DFT results

DFT-r2SCAN gives SrSi6N8 in Imm2 a n (E ∥ a) of 2.049, a refractive index for light polarized along the b axis of 2.065 and a refractive index for polarisation parallel to the c-axis of 2.102. optB88-vdW gives Cl6 Hf1 Li2 in R-3 an average volume per atom of 22.0 Å³ per atom.